Computed values

Within r2SCAN, barium aluminum borate difluoride in No. 176 is found to have an O 2p electron count per atom (filled states) of 5.1, an occupied O 2p band center relative to the valence band maximum of -2.09 eV, a F 2p electron count per atom (filled states) of 5.7 and an occupied F 2p band center relative to the valence band maximum of -2.72 eV.

Within r2SCAN+U, CePu4O10 in No. 139 is found to have a Ce 5d electron count per atom (filled states) of 1.4, an occupied Ce 5d band center relative to the valence band maximum of -3.40 eV, a Ce 4f electron count per atom (filled states) of 0.8, an occupied Ce 4f band center relative to the valence band maximum of -1.74 eV, a Pu 6d electron count per atom (filled states) of 1.3 and an occupied Pu 6d band center relative to the valence band maximum of -3.52 eV.

Within r2SCAN, ZrAgAl in No. 63 is found to have a Zr 4d electron count per atom (filled states) of 3.2, a Zr 4d-band center vs. E_F (occupied states) of -2.15 eV, an Ag 4d electron count per atom (filled states) of 9.7, an Ag 4d-band center vs. E_F (occupied states) of -5.21 eV, an Al 3p electron count per atom (filled states) of 2.3 and an Al 3p-band center vs. E_F (occupied states) of -3.26 eV.

AlCrTiO6 in P42nm was studied in r2SCAN+U, where its Al 3p electron count per atom (filled states) equals 0.6, its Al 3p-band center vs. E_F (occupied states) equals -4.81 eV, its Cr 3d electron count per atom (filled states) equals 3.9, its Cr 3d-band center vs. E_F (occupied states) equals -4.07 eV, its Ti 3d electron count per atom (filled states) equals 1.8 and its Ti 3d-band center vs. E_F (occupied states) equals -3.98 eV.

Ba4NiGa3 in No. 25 was studied in r2SCAN, where its Ga 4p electron count per atom (filled states) equals 3.0 and its Ga 4p-band center vs. E_F (occupied states) equals -1.68 eV.

Within r2SCAN+U, PuNb2O8 in C2/m is found to have a Pu 6d electron count per atom (filled states) of 1.5, an occupied Pu 6d band center relative to the valence band maximum of -3.77 eV, a Pu 5f electron count per atom (filled states) of 4.8, an occupied Pu 5f band center relative to the valence band maximum of -1.83 eV, a Nb 4d electron count per atom (filled states) of 2.5 and an occupied Nb 4d band center relative to the valence band maximum of -3.60 eV.

SrP in No. 189 was studied in r2SCAN+rVV10, where its P 3p electron count per atom (filled states) equals 4.5 and its occupied P 3p band center relative to the valence band maximum equals -2.14 eV.

Within r2SCAN+rVV10, Bi5Ga3Cl12 in R-3c is found to have a Bi 6s electron count per atom (filled states) of 1.9, an occupied Bi 6s band center relative to the valence band maximum of -9.46 eV, a Bi 6p electron count per atom (filled states) of 2.6, an occupied Bi 6p band center relative to the valence band maximum of -1.36 eV, a Ga 4s electron count per atom (filled states) of 0.9 and an occupied Ga 4s band center relative to the valence band maximum of -8.74 eV.